Computed values

| crystal | symmetry | system | method | result |
|---|---|---|---|---|
| OsBaSi | P4/nmm | - | GGA-PBEsol | B_0 18 GPa |
| Cd2Be2STe3 | Pmm2 | lattice parameters set to Be2Hg2STe3 values | HSE | computed min. direct gap 1.902 eV |
| GeSi10C | P3m1 | - | HSE | computed energy band gap 0.00 eV |
| AlNi2Si | P63/mmc | - | r²SCAN | T_c (μ* = 0.10) 0.00 K; T_c (μ* = 0.16) 0.00 K |
| C6FI2N3O6 | C2 | - | HISS | computed energy band gap 3.54 eV |
| TlIn(BO3)2 | R-3 | - | r2SCAN+rVV10 | B_0 162 GPa |
| Ga2Cu4MnMg | P4/mmm | - | r²SCAN | ε′(633 nm) -2.6; Im(ε) at 633 nm 16 |
| ordered Ta0.25Nb0.75Te2 | P-6m2 | - | r2SCAN+rVV10 | net magnetization 0.01 μB per atom |